DFT results

LiSrZrNbO6 [F-43m, no. 216] by r2SCAN meta-GGA → unit cell volume (40 atoms) 530.7 Å³, volume per atom 13.27 Å³
manganese aluminate [Imma, no. 74] by r2SCAN meta-GGA → volume of the conventional unit cell 274.7 Å³, number of formula units Z 4
Sc2FeVO6 [R3] by PET-OMat-S (machine-learned potential) → conventional cell volume (hexagonal axes) 337.5 Å³, number of formula units Z 3
In5GaAlP7 [R3m, no. 160] by DFT (PBEsol) → cell volume V (hexagonal axes, 42 atoms) 1003 Å³, volume per atom 23.89 Å³
Ni4AgAuSn2 [R3m, no. 160] by DFT (PBEsol) → volume of the unit cell (hexagonal axes, 24 atoms) 347.3 Å³, volume per atom 14.47 Å³
TaVMnOs [I4/mmm] by DFT (PBEsol) → unit cell volume 218.8 Å³, number of atoms in the cell 16
Ti4TaNbP2 [Amm2, no. 38] by r2SCAN meta-GGA → cell volume 247.9 Å³, number of formula units Z 2, volume per atom 15.50 Å³
BaSr3O4 [Cmmm] by r2SCAN meta-GGA → cell volume 292.3 Å³, number of formula units Z 2, volume per atom 18.27 Å³
SrZnPF [P4/nmm, no. 129] by PBE+D4 → unit cell volume 145.3 Å³, number of formula units Z 2
Sc2Ti2O7 [C2/m, no. 12] by PET-OMat-S (machine-learned potential) → conventional cell volume (22 atoms) 296.0 Å³
SbO(OH) [P21, no. 4] by r²SCAN+D4 → unit cell volume 103.4 Å³, number of atoms in the cell 8
BiGaO3 [R-3c, no. 167] by SevenNet-0 (machine-learned potential) → volume of the unit cell (hexagonal axes, 30 atoms) 358.7 Å³